First-principles data

[hybrid DFT (HSE06)] tetragonal BaInAuGe2 in No. 107, neutral missing germanium atom, relative to the pure elements, supercell of 25 atoms (remark: doubtful: it includes the strain energy of another functional's geometry): defect formation energy = 0.64 eV
[SOGGA] Ga4Al3Sb7 in P1, neutral Al vacancy (site 1 of 2), 28-atom cell, from the pure elements: defect formation energy = 1.93 eV
[DFT (r2SCAN)] Mg2CuAg in P4/mmm, neutral Cu vacancy, Cu-rich: defect formation energy = 0.41 eV
[PET-MAD-S 1.6 (machine-learned potential)] monoclinic Nb5WCN5 in No. 8, neutral missing nitrogen atom (site 3 of 5), relative to the pure elements, supercell of 36 atoms: defect formation energy = 1.92 eV